According to r²SCAN with HSE06 band edges, C on P's site in MgP4 in P21/c (site 4e at 0.25 0.21 0.75) has a transition level above valence band (0/-1) of 0.04 eV and a transition level below conduction band (0/-1) of 1.16 eV. According to r²SCAN+U, VOF in #4 (T = 600 K) has a cubic forces at classical thermal displacements percent of harmonic of 22, a four phonon percent of heat carrying phonons scattering of 8 and a tunnelling percent of conductivity of 14. At the r²SCAN+U+rVV10 shifted to the HSE06 gap level, Cr3TeI6Br in #156 shows a theoretical onset above band gap of 0.36 eV, an onset of direct absorption at 10 per μm of 1.93 eV, a direct absorption at 589 nm of 16 per μm and an efficiency of an ideal solar cell 0.5 μm thick by direct absorption of 21.0 %. According to DFT (r2SCAN), K3ScSi2O7 in #194 has a bulk modulus of 102 GPa. According to r²SCAN+rVV10, Cu2Fe2WS5 in #2 has a largest atomic moment of 3.24 μB, a magnetisation of 0.01 T, a size of the spin polarisation at Fermi level of 43 % and a lead of parallel spins over the best other order of -327 meV per magnetic atom. At the r²SCAN+rVV10 level, Cs3TaS4 in #62 shows a mean phonon frequency (Cs) of 58 cm-1, a mean phonon frequency (Ta) of 149 cm-1 and a mean phonon frequency (S) of 215 cm-1. According to r²SCAN with HSE06 band edges, Pt on In's site in ZnInGaO4 in R3m (in the growth that favours it most) (remark: further charges may be stable) has a formation energy with Fermi level at valence band top (charge +1) of -1.64 eV, a formation energy with Fermi level at valence band top (charge 0) of 1.00 eV and a formation energy with Fermi level at valence band top (charge -1) of 4.97 eV. According to DFT (r2SCAN), Sc3Ag4Al4 in #71 has a plasma frequency of 3.99 eV, a rms Fermi velocity of 4.63 ×10⁵ m/s, a resistivity times mean free path of 16.0 ×10⁻¹⁶ Ω m², a lowest plasma frequency of 2.44 eV, a highest plasma frequency of 5.41 eV and a resistivity times mean free path along best axis of 9.84 ×10⁻¹⁶ Ω m². According to r²SCAN+SOC, p-type conduction in GeSi3O8 in #154 (remark: The holes are so heavy that they may hop rather than move in bands, which the calculation assumes) has a Seebeck coefficient at 600 K (doping 1e+18 per cm³) of 857 μV/K, a Seebeck coefficient at 600 K (doping 1e+19 per cm³) of 658 μV/K, a Seebeck coefficient at 600 K (doping 1e+20 per cm³) of 460 μV/K and a Seebeck coefficient at 600 K (doping 1e+21 per cm³) of 263 μV/K. According to LDA+SOC, PtCd5 in #189 has a theoretical band gap of 0.00 eV. According to r²SCAN+SOC, wurtzite CuH (remark: The undoped crystal's own electrons and holes change the coefficient by 10 μV/K or more up to 10¹⁸ per cm³ at 600 K and up to 10¹⁹ at 900 K, and the second set's often at heavier doping and lower temperature too. Those values hang on the gap, and on giving electrons and holes the same relaxation time. r2SCAN usually makes a gap too narrow. HSE06 gives these bands a gap of 1.46 eV) has a undoped Seebeck coefficient (a, 600 K) of 519 μV/K, a undoped Seebeck coefficient (a, 900 K) of 381 μV/K, a undoped Seebeck coefficient (c, 600 K) of -324 μV/K and a undoped Seebeck coefficient (c, 900 K) of -233 μV/K. According to DFT (r2SCAN), Pt2CrAl in P4/mmm has a permittivity at 633 nm (ε1) of -0.30 and a permittivity at 633 nm (ε2) of 30. According to DFT (r2SCAN), the 121Sb Mössbauer spectrum of Ba2Pd3PtSb4 in P-4m2 has a mean isomer shift against InSb of 0.12 mm/s. According to DFT (r2SCAN), SrGe6N8 in #44 has an elastic constant (C44) of 56.3 GPa, an elastic constant (C55) of 81.3 GPa and an elastic constant (C66) of 60.3 GPa. According to DFT (r2SCAN), Rb2PbHgO4 in #5 has an energy above hull of 35 meV/atom, a cohesive energy of 3.11 eV/atom, a density of 6.76 g/cm³ and a formation energy with spin-orbit coupling of -1.071 eV/atom. At the DFT (r2SCAN) level, LiCaMgSiN3(110) surface in #12 (outermost layer N, subsurface LiCa, from the bulk band edges) shows a surface electron affinity of 0.28 eV.